Within r2SCAN meta-GGA, La2Ni3Ga5 (Ibam) is found to have a Bader volume averaged over La sites of 21.3 Å³, a Bader volume averaged over Ni sites of 16.1 Å³ and a Bader volume averaged over Ga sites of 17.4 Å³. Within r2SCAN meta-GGA, In5Mg5Sr2 (No. 47) (remark: metallic, and in good metals electrons carry most of the heat) is found to have a B/G of 1.95, a longitudinal wave speed cL of 3.80 km s⁻¹, a shear-wave speed cs of 2.10 km s⁻¹, an average sound speed v_avg of 2.34 km s⁻¹, a Debye characteristic temperature of 231 K and a minimum lattice thermal conductivity κ_min of 0.49 W/m-K.